Simulation summary

| compound | space group | case | theory | result |
|---|---|---|---|---|
| cubic ordered Hf$_{0.5}$Ti$_{0.5}$Ru | Fm-3m, #225 | -1.2% (001) biaxial strain | DFT (PBEsol) | DOS near E$_{F}$ (about ±0.2 eV) 0.222 states/eV per atom; avg. Fermi velocity v$_{F}$ 4.617 10⁵ m/s; strain energy E$_{s}$ 6.428 meV atom⁻¹; half-trace of the in-plane stress tensor (compression negative) -5.596 GPa |
| rhombohedral indium(II) sulfide (InS) | R3m, #160 | - | DFT (r2SCAN) | C$_{11}$ 79.0 GPa; C$_{12}$ 31.1 GPa; C$_{13}$ 9.9 GPa; C$_{33}$ 20.0 GPa; C$_{44}$ 12.1 GPa; C$_{14}$ 2.0 GPa |
| CaY2Pd4Ga2 | C2/m | - | DFT (r2SCAN) | V$_{zz}$(Ga) 9.82 ×10²¹ V/m²; asymmetry parameter of the electric field gradient at Ga 0.17; size of the Ga NMR quadrupolar coupling C$_{Q}$ 40.6 MHz; frequency of the uppermost Ga NQR line 20.4 MHz |
| ScAuSi | P-6m2 | - | DFT (r2SCAN) | 400–700 nm absorption cross section per volume of a sphere in water in the small-particle limit 12 μm²/μm³; 700–1350 nm absorption cross section per volume of a sphere in water in the small-particle limit 3.0 μm²/μm³ |